| crystal | space group | functional | remark | result |
|---|---|---|---|---|
| TaRhGe | Pnma | DFT-r2SCAN | - | net moment per formula unit 0.00 μB |
| Ba2CoO4 | P2_1/c | r²SCAN+U | - | magnetic moment per formula unit 0.00 μB |
| ScNb2Tc2 | R-3m | DFT-r2SCAN | - | total spin moment 0.00 μB per formula unit |
| Mn2CdZnO4 | I-42m | DFT-HSE06 | not the ground state | net magnetic moment 10.0 μB/formula unit |
| Gd3Os | Pnma | DFT-r2SCAN | the magnetic order is undecided | total magnetic moment 0.00 μB/formula unit |
| ZrHgGa | Cmmm | DFT-r2SCAN | - | magnetic moment per formula unit 0.00 μB |
| ScNiB2 | Pnma | DFT-r2SCAN | - | magnetic moment per formula unit 0.00 μB |
| MnNi2Bi3S6 | C2/m | DFT-PBEsol | another spin order may be lower | total magnetic moment 1.16 μB per formula unit |